{"compound": "Si", "space_group": "Cmcm", "method": "optB88-vdW", "cell volume V (8 atoms) [Å³]": 163.5}
{"compound": "ZrVWC2", "space_group": "R3m, #160", "method": "DFT (PBEsol)", "cell volume V (hexagonal axes, Z = 3) [Å³]": 180.0, "volume per atom [Å³]": 12.00}
{"compound": "Rh2SiAs", "space_group": "Pmn21", "method": "r2SCAN meta-GGA", "cell volume V (Z = 2) [Å³]": 117.6, "volume per atom [Å³]": 14.70}
{"compound": "La3GaSi", "space_group": "P21/m", "method": "DFT (PBEsol)", "cell volume V [Å³]": 260.7, "number of atoms in the cell": 10, "volume per atom [Å³]": 26.07}
{"compound": "Hf3CN", "space_group": "R3m, #160", "method": "r2SCAN meta-GGA", "cell volume V (hexagonal axes) [Å³]": 215.4, "number of formula units Z": 3, "volume per atom [Å³]": 14.36}
{"compound": "C30H26MnN4O4S2", "space_group": "P-1, #2", "method": "r²SCAN+rVV10", "cell volume V (Z = 1) [Å³]": 674.7, "volume per atom [Å³]": 10.07}
{"compound": "SrSbP", "space_group": "P4/nmm, #129", "method": "DFT (PBE)", "cell volume V [Å³]": 176.0, "number of atoms in the cell": 6, "volume per atom [Å³]": 29.33}
{"compound": "Cu2InAlO4", "space_group": "Imm2, #44", "method": "SevenNet-l3i5+D3(BJ) (machine-learned potential)", "cell volume V [Å³]": 380.2, "number of formula units Z": 4}
{"compound": "Zr2NS", "space_group": "P4/mmm", "method": "optB88-vdW", "cell volume V [Å³]": 60.80, "number of formula units Z": 1, "volume per atom [Å³]": 15.20}
{"compound": "Sr2FeGaO5", "space_group": "Ima2, #46", "method": "r²SCAN+U", "cell volume V [Å³]": 485.6, "number of formula units Z": 4, "volume per atom [Å³]": 13.49}
{"compound": "SrMgCu2", "space_group": "P4/mmm, #123", "method": "PET-OMat-S (machine-learned potential)", "cell volume V [Å³]": 83.82, "number of atoms in the cell": 4, "volume per atom [Å³]": 20.95}
{"compound": "GeSbTe3", "space_group": "R-3, #148", "method": "rVV10", "cell volume V (hexagonal axes) [Å³]": 1011, "number of atoms in the cell": 30}
{"compound": "SnO2", "space_group": "I-42d", "method": "MACE-MPA-0 (machine-learned potential)", "cell volume V [Å³]": 275.3, "number of formula units Z": 4}
{"compound": "Sc2ZrTe4", "space_group": "Cmmm, #65", "method": "r2SCAN meta-GGA", "cell volume V [Å³]": 394.7, "number of atoms in the cell": 14}
{"compound": "Sr2MnPtO6", "space_group": "Fm-3m", "method": "r2SCAN meta-GGA", "cell volume V (Z = 4) [Å³]": 471.2}
{"compound": "Sc2In2Y3N7", "space_group": "R3m", "method": "PET-OMat-S (machine-learned potential)", "cell volume V (hexagonal axes, 42 atoms) [Å³]": 558.7, "volume per atom [Å³]": 13.30}
{"compound": "SrMnAsH", "space_group": "P4/nmm, #129", "method": "r2SCAN meta-GGA", "cell volume V [Å³]": 153.0, "number of formula units Z": 2, "volume per atom [Å³]": 19.12}
{"compound": "LiPb2SbTe4", "space_group": "R-3m", "method": "r²SCAN+rVV10", "cell volume V (hexagonal axes, Z = 3) [Å³]": 755.3, "volume per atom [Å³]": 31.47}
{"compound": "Mn2Ge2O7", "space_group": "C2/m", "method": "PBE+U", "cell volume V [Å³]": 278.1, "number of formula units Z": 2, "volume per atom [Å³]": 12.64}
{"compound": "NaTl3Pa2Te6", "space_group": "C2/m", "method": "r²SCAN+rVV10", "cell volume V (Z = 2) [Å³]": 848.2, "volume per atom [Å³]": 35.34}
{"compound": "AlAsO4", "space_group": "F-43m, #216", "method": "SCAN", "cell volume V (Z = 4) [Å³]": 477.7}
{"compound": "Li7Ge2", "space_group": "P-3m1", "method": "r2SCAN meta-GGA", "cell volume V (9 atoms) [Å³]": 135.7}
{"compound": "Co5Ni4CuAg2", "space_group": "Cm, #8", "method": "EAM (force field)", "cell volume V (24 atoms) [Å³]": 296.3}
{"compound": "Hf2Pd", "space_group": "I4/mmm, #139", "method": "r2SCAN meta-GGA", "cell volume V [Å³]": 115.0, "number of formula units Z": 2, "volume per atom [Å³]": 19.16}
{"compound": "EuS", "space_group": "Fm-3m, #225", "method": "MACE-MPA-0 (machine-learned potential)", "cell volume V (Z = 4) [Å³]": 201.0}
{"compound": "Zr6IrCo", "space_group": "I4/mmm, #139", "method": "r2SCAN meta-GGA", "cell volume V (Z = 2) [Å³]": 321.8}
{"compound": "Cu4Si3", "space_group": "R-3m, #166", "method": "r2SCAN meta-GGA", "cell volume V (hexagonal axes, Z = 33) [Å³]": 3232}
{"compound": "In10AlGaN12", "space_group": "I-42m", "method": "PET-OMat-S (machine-learned potential)", "cell volume V [Å³]": 728.9, "number of atoms in the cell": 48, "volume per atom [Å³]": 15.19}
{"compound": "Ca2InN", "space_group": "Cmcm, #63", "method": "r²SCAN+rVV10", "cell volume V (16 atoms) [Å³]": 346.4}
{"compound": "TaNb2N3", "space_group": "Pmn2_1, #31", "method": "r2SCAN meta-GGA", "cell volume V (Z = 2) [Å³]": 130.2}
{"compound": "K2CuIn3Se6", "space_group": "C2/c, #15", "method": "r²SCAN+rVV10", "cell volume V (96 atoms) [Å³]": 2766, "volume per atom [Å³]": 28.81}
{"compound": "ordered Hf0.5ZrTi0.5N", "space_group": "Amm2, #38", "method": "PET-OMat-S (machine-learned potential)", "cell volume V [Å³]": 181.1, "number of atoms in the cell": 12, "volume per atom [Å³]": 15.09}